DFT results

Compound, Space group, Functional, Mean longitudinal polar phonon [meV]
TlTmS₂, No. 166, r2SCAN+rVV10 and r2SCAN, 28
GdFeO3-type BiRhO₃, -, r2SCAN meta-GGA, 25
BaLaZnNbO₆, No. 1, r2SCAN meta-GGA, 65
Cs₂ZrMo₃O₁₂, No. 15, r2SCAN meta-GGA, 42
BaGa₂Se₄, No. 66, r2SCAN+rVV10 and r2SCAN, 23
YCu₃S₃, No. 162, r2SCAN meta-GGA, 34